compound & symmetry & method & refractive index at 589 nm (perpendicular to the ab plane) & refractive index at 589 nm (along a) & refractive index at 589 nm (along b) \\
\hline
Na₃La₂CeS₆ & C2/m, #12 & r2SCAN+rVV10 shifted to the HSE06 gap & 2.05 & 2.17 & 2.17 \\